Simulation summary

| Compound | Symmetry | Case | Functional | ΔE_f [eV] |
|---|---|---|---|---|
| WPt6Zn | #123 | neutral W vacancy defect (VW), supercell size: 32 atoms, reference: pure elements | r²SCAN | 0.74 |